Within r2SCAN, Al₃Sr₂Ge [Pmm2] is found to have a unscreened plasma energy of free electrons of 2.99 eV, a least unscreened plasma energy over polarisations of 2.82 eV, a lowest plasmon of 12.10 eV, a sunlight absorbed by an opaque piece of 57 %, a daylight through a 10 nm film of 26 % and a width of hyperbolic range of 0.00 eV.
Within r2SCAN, Ga₃RhYGe [I4mm] is found to have a unscreened plasma energy of free electrons of 4.03 eV, a least unscreened plasma energy over polarisations of 2.49 eV, a lowest plasmon of 14.98 eV, a sunlight absorbed by an opaque piece of 41 %, a daylight through a 10 nm film of 19 % and a width of hyperbolic range of 0.00 eV.
Within r2SCAN, WCoP [P21/m] is found to have a unscreened plasma energy of free electrons of 1.87 eV, a least unscreened plasma energy over polarisations of 1.52 eV, a sunlight absorbed by an opaque piece of 45 %, a daylight through a 10 nm film of 19 %, a width of hyperbolic range of 0.00 eV and a mean interband ε2 from 800 to 2500 nm of 40.
RhYB₄ [Pbam] was studied in r2SCAN, where its unscreened plasma energy of free electrons equals 2.79 eV, its least unscreened plasma energy over polarisations equals 2.26 eV, its lowest plasmon equals 20.40 eV, its sunlight absorbed by an opaque piece equals 54 %, its daylight through a 10 nm film equals 30 % and its width of hyperbolic range equals 0.00 eV.
Within r2SCAN, ZnNb₄Ge [P4/mcc] is found to have a unscreened plasma energy of free electrons of 3.51 eV, a least unscreened plasma energy over polarisations of 3.18 eV, a lowest plasmon of 18.98 eV, a sunlight absorbed by an opaque piece of 41 %, a daylight through a 10 nm film of 18 % and a width of hyperbolic range of 0.00 eV.
InZn₅Rh₆ [Immm] was studied in r2SCAN, where its unscreened plasma energy of free electrons equals 6.24 eV, its least unscreened plasma energy over polarisations equals 6.05 eV, its lowest plasmon equals 18.72 eV, its sunlight absorbed by an opaque piece equals 38 %, its daylight through a 10 nm film equals 28 % and its width of hyperbolic range equals 0.00 eV.
Fe₂VTa₃ [P4/mmm] was studied in r2SCAN, where its unscreened plasma energy of free electrons equals 3.27 eV, its least unscreened plasma energy over polarisations equals 2.05 eV, its lowest plasmon equals 21.28 eV, its sunlight absorbed by an opaque piece equals 40 %, its daylight through a 10 nm film equals 16 % and its width of hyperbolic range equals 0.00 eV.
Within r2SCAN, Zn₂Rh₄Ba₃ [C2/m] is found to have a unscreened plasma energy of free electrons of 2.09 eV, a least unscreened plasma energy over polarisations of 1.62 eV, a lowest plasmon of 9.09 eV, a plasmonic quality −ε1/ε2 at 633 nm of 0.03, a sunlight absorbed by an opaque piece of 47 % and a daylight through a 10 nm film of 29 %.
Within r2SCAN, Sn₂PtMg₂ [P1̄] is found to have a unscreened plasma energy of free electrons of 4.49 eV, a least unscreened plasma energy over polarisations of 3.46 eV, a lowest plasmon of 14.05 eV, a sunlight absorbed by an opaque piece of 42 %, a daylight through a 10 nm film of 23 % and a width of hyperbolic range of 0.00 eV.
Within r2SCAN, Au₅Ag₆Pd [C2/m] is found to have a unscreened plasma energy of free electrons of 7.60 eV, a least unscreened plasma energy over polarisations of 7.26 eV, a plasmonic quality −ε1/ε2 at 633 nm of 1.6, a sunlight absorbed by an opaque piece of 22 %, a daylight through a 10 nm film of 47 % and a width of hyperbolic range of 0.00 eV.
Within r2SCAN, AuAg₄Pd₄ [I4/mmm] is found to have a unscreened plasma energy of free electrons of 5.75 eV, a plasmonic quality −ε1/ε2 at 633 nm of 0.38, a sunlight absorbed by an opaque piece of 36 %, a daylight through a 10 nm film of 28 %, a width of hyperbolic range of 0.00 eV and a mean interband ε2 from 800 to 2500 nm of 24.
Within r2SCAN, Ir₂CsAs₂ [I4/mmm] is found to have a unscreened plasma energy of free electrons of 3.30 eV, a least unscreened plasma energy over polarisations of 1.60 eV, a lowest plasmon of 22.19 eV, a sunlight absorbed by an opaque piece of 64 %, a daylight through a 10 nm film of 38 % and a width of hyperbolic range of 0.24 eV.
La₄SbAs₂S [Imma] was studied in r²SCAN+rVV10, where its unscreened plasma energy of free electrons equals 3.20 eV, its lowest plasmon equals 0.98 eV, its width of clear window above plasmon equals 0.27 eV, its sunlight absorbed by an opaque piece equals 67 %, its daylight through a 10 nm film equals 48 % and its width of hyperbolic range equals 0.00 eV.
Al₅AgPtLa [Imm2] was studied in r2SCAN, where its unscreened plasma energy of free electrons equals 4.52 eV, its least unscreened plasma energy over polarisations equals 4.05 eV, its lowest plasmon equals 14.30 eV, its sunlight absorbed by an opaque piece equals 40 %, its daylight through a 10 nm film equals 15 % and its width of hyperbolic range equals 0.00 eV.
Within r2SCAN, Ni6In2C [P4/mmm] is found to have a unscreened plasma energy of free electrons of 3.36 eV, a least unscreened plasma energy over polarisations of 3.07 eV, a lowest plasmon of 14.93 eV, a plasmonic quality −ε1/ε2 at 633 nm of 0.28, a sunlight absorbed by an opaque piece of 42 % and a daylight through a 10 nm film of 35 %.
Within r2SCAN, SnPd₃La₄ [Pmm2] is found to have a unscreened plasma energy of free electrons of 2.84 eV, a least unscreened plasma energy over polarisations of 1.59 eV, a lowest plasmon of 11.17 eV, a plasmonic quality −ε1/ε2 at 633 nm of 0.09, a sunlight absorbed by an opaque piece of 46 % and a daylight through a 10 nm film of 31 %.
Within r2SCAN, Ba2Pd3Sn [R-3m] is found to have a unscreened plasma energy of free electrons of 3.59 eV, a least unscreened plasma energy over polarisations of 3.19 eV, a lowest plasmon of 10.20 eV, a sunlight absorbed by an opaque piece of 48 %, a daylight through a 10 nm film of 37 % and a width of hyperbolic range of 0.00 eV.
Within r2SCAN, LaMnCuGe2 [I-4m2] is found to have a unscreened plasma energy of free electrons of 3.62 eV, a least unscreened plasma energy over polarisations of 3.54 eV, a lowest plasmon of 14.79 eV, a sunlight absorbed by an opaque piece of 50 %, a daylight through a 10 nm film of 25 % and a width of hyperbolic range of 0.00 eV.
RhRu₂Y₃ [Cmmm] was studied in r2SCAN, where its unscreened plasma energy of free electrons equals 5.81 eV, its least unscreened plasma energy over polarisations equals 5.65 eV, its lowest plasmon equals 11.52 eV, its plasmonic quality −ε1/ε2 at 633 nm equals 0.18, its sunlight absorbed by an opaque piece equals 41 % and its daylight through a 10 nm film equals 39 %.
Within r2SCAN, Al₂NbTi [P4/mmm] is found to have a unscreened plasma energy of free electrons of 5.26 eV, a least unscreened plasma energy over polarisations of 5.06 eV, a lowest plasmon of 16.39 eV, a plasmonic quality −ε1/ε2 at 633 nm of 0.11, a sunlight absorbed by an opaque piece of 40 % and a daylight through a 10 nm film of 28 %.
Within r2SCAN, InIrZr [P6̄2m] is found to have a unscreened plasma energy of free electrons of 1.88 eV, a least unscreened plasma energy over polarisations of 1.79 eV, a lowest plasmon of 14.92 eV, a sunlight absorbed by an opaque piece of 49 %, a daylight through a 10 nm film of 17 % and a width of hyperbolic range of 0.00 eV.
Pt₄RhSc₅ [P4/mmm] was studied in r2SCAN, where its unscreened plasma energy of free electrons equals 6.31 eV, its least unscreened plasma energy over polarisations equals 5.69 eV, its lowest plasmon equals 11.97 eV, its plasmonic quality −ε1/ε2 at 633 nm equals 1.0, its sunlight absorbed by an opaque piece equals 34 % and its daylight through a 10 nm film equals 56 %.
In₂Cu₂Pd₂ZrHf [P4̄m2] was studied in r2SCAN, where its unscreened plasma energy of free electrons equals 4.02 eV, its lowest plasmon equals 13.31 eV, its plasmonic quality −ε1/ε2 at 633 nm equals 0.07, its sunlight absorbed by an opaque piece equals 49 %, its daylight through a 10 nm film equals 37 % and its width of hyperbolic range equals 0.00 eV.
La2Au4SnGe3 [P-4m2] was studied in r2SCAN, where its unscreened plasma energy of free electrons equals 4.00 eV, its least unscreened plasma energy over polarisations equals 3.20 eV, its lowest plasmon equals 12.67 eV, its sunlight absorbed by an opaque piece equals 42 %, its daylight through a 10 nm film equals 23 % and its width of hyperbolic range equals 0.00 eV.
Within r2SCAN, Rh₂Ce [Fd3̄m] is found to have a unscreened plasma energy of free electrons of 2.88 eV, a lowest plasmon of 10.19 eV, a plasmonic quality −ε1/ε2 at 633 nm of 0.22, a sunlight absorbed by an opaque piece of 35 %, a daylight through a 10 nm film of 16 % and a mean interband ε2 from 800 to 2500 nm of 63.
Within r2SCAN, PtV₁₂Si₃ [Pmmm] is found to have a unscreened plasma energy of free electrons of 2.37 eV, a least unscreened plasma energy over polarisations of 2.31 eV, a lowest plasmon of 19.52 eV, a plasmonic quality −ε1/ε2 at 633 nm of 0.13, a sunlight absorbed by an opaque piece of 35 % and a daylight through a 10 nm film of 14 %.
Within r2SCAN, CuRuCa [Imma] is found to have a unscreened plasma energy of free electrons of 5.02 eV, a least unscreened plasma energy over polarisations of 2.83 eV, a lowest plasmon of 11.46 eV, a plasmonic quality −ε1/ε2 at 633 nm of 0.21, a sunlight absorbed by an opaque piece of 39 % and a daylight through a 10 nm film of 23 %.
Sc2MgTiN [P4/mmm] was studied in r2SCAN, where its unscreened plasma energy of free electrons equals 3.01 eV, its least unscreened plasma energy over polarisations equals 2.91 eV, its lowest plasmon equals 13.45 eV, its sunlight absorbed by an opaque piece equals 51 %, its daylight through a 10 nm film equals 28 % and its width of hyperbolic range equals 0.00 eV.
Within r2SCAN, NiP₂ [Pnnm] is found to have a unscreened plasma energy of free electrons of 2.63 eV, a least unscreened plasma energy over polarisations of 2.41 eV, a lowest plasmon of 22.07 eV, a sunlight absorbed by an opaque piece of 47 %, a daylight through a 10 nm film of 15 % and a width of hyperbolic range of 0.00 eV.
Within r2SCAN, CuNi₄Hf [F4̄3m] is found to have a unscreened plasma energy of free electrons of 3.91 eV, a lowest plasmon of 9.77 eV, a plasmonic quality −ε1/ε2 at 633 nm of 0.55, a sunlight absorbed by an opaque piece of 36 %, a daylight through a 10 nm film of 25 % and a mean interband ε2 from 800 to 2500 nm of 59.
Within r2SCAN, YHfNi2Al4 [Amm2] is found to have a unscreened plasma energy of free electrons of 3.33 eV, a least unscreened plasma energy over polarisations of 1.84 eV, a lowest plasmon of 15.84 eV, a sunlight absorbed by an opaque piece of 44 %, a daylight through a 10 nm film of 22 % and a width of hyperbolic range of 0.11 eV.
Within r2SCAN, MoTa₄As₄ [I4/m] is found to have a unscreened plasma energy of free electrons of 2.70 eV, a least unscreened plasma energy over polarisations of 2.58 eV, a lowest plasmon of 21.78 eV, a sunlight absorbed by an opaque piece of 47 %, a daylight through a 10 nm film of 25 % and a width of hyperbolic range of 0.00 eV.